Computed values

DFT (r2SCAN) gives a (101)-oriented surface of MnAl (manganese aluminum) in Pmma (top layer a half-occupied layer of Al, then a half-occupied layer of Al and Mn) a work function of 4.40 eV.
DFT (r2SCAN) predicts that the (010) surface of ZrTiC in Pmmn has a work function of 3.69 eV.
hybrid DFT (HSE06) predicts that a neutral Sb vacancy (site 5 of 6) in a sheet of Sb6S4Te5 (30-atom cell) (remark: doubtful) has a work function of 5.36 eV.
r2SCAN+rVV10 predicts that CuGaGeTe4 (001) in I-4 (top layer 2 Te, then CuGe) has a work function of 4.78 eV.
DFT (r2SCAN) predicts that the (10-11) surface of MnAl2Si in P63/mmc (ending in AlSi over Mn) has a work function of 4.32 eV.
DFT (r2SCAN) predicts that the (111) surface of TiAu2Zn in Fm-3m (ending in half a plane of Zn over Au) has a work function of 4.75 eV.
AM05 gives MgLaAu2Zn2 (10-10) in P-3m1 (11.6 Å thin film) a work function of 3.77 eV.
DFT (r2SCAN) gives Sc3WRe5 (11-22) in P6_3/mcm a work function of 3.83 eV.
DFT (r2SCAN) predicts that Sc3IrC4 (001) in Immm (top layer Sc, then 2 C) has a work function of 2.00 eV.
DFT (r2SCAN) predicts that A15 Ta3Sn (100) (top layer a half-occupied layer of Ta, then Ta2Sn) has a work function of 4.03 eV.
DFT (r2SCAN) gives Ti5Si3C (21-32) in P6_3/mcm a work function of 3.69 eV.
DFT (r2SCAN) predicts that La8Nb7O22 (110) in Ccc2 (top layer LaNbO2, then LaO) has a work function of 2.41 eV.